Task: estimate the r²SCAN+rVV10 result for Y5Se5S2 (space group C2/m).
Answer: real dielectric function ε$_1$(633 nm) 5.3 and Im(ε) at 633 nm 0.85

Task: estimate the DFT-r2SCAN result for BaRh2Ga2 (space group Fddd).
Answer: real dielectric function ε$_1$(633 nm) -0.33 and Im(ε) at 633 nm 20

Task: estimate the DFT-r2SCAN result for Hf$_3$AlCN (space group P-3m1).
Answer: real dielectric function ε$_1$(633 nm) 4.4 and Im(ε) at 633 nm 26

Q: What does r²SCAN+rVV10 give for BaIrAs (space group P213)?
A: The real dielectric function ε$_1$(633 nm) is 9.8 and the Im(ε) at 633 nm is 12.

Task: estimate the DFT-r2SCAN result for SrRh$_2$InSi (space group P4/nmm).
Answer: real dielectric function ε$_1$(633 nm) -6.3 and Im(ε) at 633 nm 15

Task: estimate the DFT-r2SCAN result for W5Si3-type pentavanadium trisilicide.
Answer: real dielectric function ε$_1$(633 nm) 0.71 and Im(ε) at 633 nm 21

Q: What does DFT-r2SCAN give for Sc$_2$HfZn$_8$ (space group C2/m)?
A: The real dielectric function ε$_1$(633 nm) is -0.41 and the Im(ε) at 633 nm is 21.

Task: estimate the DFT-r2SCAN result for BaAg$_2$Al$_6$ (space group P4/mmm).
Answer: real dielectric function ε$_1$(633 nm) -15 and Im(ε) at 633 nm 31

Task: estimate the DFT-r2SCAN result for Ti$_2$Pd$_2$Au$_3$ (space group C2/m).
Answer: real dielectric function ε$_1$(633 nm) 6.2 and Im(ε) at 633 nm 28

Task: estimate the DFT-r2SCAN result for WRh$_2$Pt (space group Amm2).
Answer: real dielectric function ε$_1$(633 nm) 14 and Im(ε) at 633 nm 42

Task: estimate the DFT-r2SCAN result for Fe$_4$Au (space group I4/m).
Answer: real dielectric function ε$_1$(633 nm) -7.3 and Im(ε) at 633 nm 16

Q: What does DFT-r2SCAN give for Ti$_2$MoZn (space group P4/mmm)?
A: The real dielectric function ε$_1$(633 nm) is 5.9 and the Im(ε) at 633 nm is 31.

Task: estimate the DFT-r2SCAN result for Ti$_2$Ni$_3$Ir$_3$ (space group Pmmm).
Answer: real dielectric function ε$_1$(633 nm) 12 and Im(ε) at 633 nm 46

Q: What does DFT-r2SCAN give for MgNi$_3$In$_2$ (space group P6/mmm)?
A: The real dielectric function ε$_1$(633 nm) is -6.6 and the Im(ε) at 633 nm is 10.

Q: What does DFT-r2SCAN give for Y6TeS12 (space group R-3)?
A: The real dielectric function ε$_1$(633 nm) is 4.6 and the Im(ε) at 633 nm is 2.8.

Task: estimate the DFT-r2SCAN result for ordered Au$_2$In$_{0.5}$Ga$_{0.5}$Sn (space group Imma).
Answer: real dielectric function ε$_1$(633 nm) -28 and Im(ε) at 633 nm 22

Task: estimate the DFT-r2SCAN result for CaNi$_2$CuGa$_4$ (space group R-3m).
Answer: real dielectric function ε$_1$(633 nm) -2.8 and Im(ε) at 633 nm 11

Q: What does DFT-r2SCAN give for La3RhC4 (space group C2/m)?
A: The real dielectric function ε$_1$(633 nm) is -2.7 and the Im(ε) at 633 nm is 9.1.

Task: estimate the DFT-r2SCAN result for ZrTiNb (space group C2/m).
Answer: real dielectric function ε$_1$(633 nm) -4.8 and Im(ε) at 633 nm 24

Task: estimate the DFT-r2SCAN result for SrLaIn$_6$ (space group P4/mmm).
Answer: real dielectric function ε$_1$(633 nm) -22 and Im(ε) at 633 nm 18

Q: What does DFT-r2SCAN give for YNi$_4$Sn$_{12}$ (space group Im-3)?
A: The real dielectric function ε$_1$(633 nm) is -13 and the Im(ε) at 633 nm is 36.

Task: estimate the DFT-r2SCAN result for Ag2GaAl2 (space group R-3m).
Answer: real dielectric function ε$_1$(633 nm) -31 and Im(ε) at 633 nm 32

Q: What does DFT-r2SCAN give for SrMg2Pt2 (space group I4/mmm)?
A: The real dielectric function ε$_1$(633 nm) is 3.7 and the Im(ε) at 633 nm is 13.

Task: estimate the r²SCAN+rVV10 result for Ca$_4$SbAs$_2$ (space group I-42d).
Answer: real dielectric function ε$_1$(633 nm) 6.1 and Im(ε) at 633 nm 0.37